{"formula": "orthorhombic Cu₅PdSb₃", "sg": "Pmmn, orthorhombic", "xc": "r²SCAN", "magnetic moment per formula unit [μB]": 0.00}
{"formula": "hexagonal LiKI₂", "sg": "P6₃/mmc, hexagonal", "xc": "r²SCAN+rVV10", "net moment m per formula unit [μ_B]": 0.00}
{"formula": "monoclinic AmB₄O₈", "sg": "C2/c, monoclinic", "xc": "r²SCAN", "net moment [μB/formula unit]": 5.00}
{"formula": "alpha-cristobalite silicon dioxide", "xc": "r²SCAN+rVV10", "magnetic moment [μB per formula unit]": 0.00}
{"formula": "orthorhombic SnMn₂Se₄", "sg": "Cmmm, orthorhombic", "xc": "optB86b-vdW", "net moment m per formula unit [μ_B]": 0.00}
{"formula": "Ba2Sr2Zr5O14", "sg": "Cmmm", "xc": "r²SCAN", "total spin moment [μB per formula unit]": 0.00}
{"formula": "triclinic V₄O₂HF₇", "sg": "P1, triclinic", "xc": "r²SCAN", "remark": "another spin order may be lower", "magnetic moment [μB per formula unit]": 8.00}
{"formula": "PtSi2", "sg": "Fm-3m", "xc": "r²SCAN", "total spin moment per formula unit [μB]": 0.00}
{"formula": "hexagonal Fe₆MoTa₂", "sg": "P6̄m2, hexagonal", "xc": "r²SCAN", "magnetic moment per formula unit [μB]": 14.30}
{"formula": "triclinic Ti₃Fe₄O₁₂", "sg": "P1, triclinic", "xc": "r²SCAN+U", "magnetic moment [μB/formula unit]": 0.00}
{"formula": "Fe3Zn10", "sg": "Fmm2", "xc": "r²SCAN", "total magnetic moment [μB per formula unit]": 7.10}
{"formula": "orthorhombic PtNi₅Co₄", "sg": "Amm2, orthorhombic", "xc": "r²SCAN", "remark": "another spin order may be lower", "total magnetic moment [μB/formula unit]": 11.46}